Calculated properties

Ca<sub>3</sub>Pd<sub>2</sub>Sb<sub>2</sub> (Pbcm, No. 57)
functional: DFT-r2SCAN
unit cell volume: 681.5 Å³
number of atoms in the cell: 28

CsRb<sub>3</sub>Ir<sub>4</sub>Ta<sub>4</sub>O<sub>24</sub> (Pmm2, No. 25)
functional: DFT-r2SCAN
unit cell volume: 548.6 Å³
number of atoms in the cell: 36
volume per atom: 15.24 Å³